{"compound": "Ag₂GeS₃", "space_group": "No. 14", "method": "r²SCAN, Reuss's bound at 300 K", "bulk modulus in the Reuss approximation at room temperature from the r2SCAN meta-GGA [GPa]": 33.9}
{"compound": "2H-tungsten disulfide", "space_group": "No. 194", "method": "r²SCAN+rVV10, Reuss's bound at 300 K", "bulk modulus in the Reuss approximation at room temperature from the r2SCAN meta-GGA [GPa]": 37.8, "measured": "bulk modulus 61 GPa"}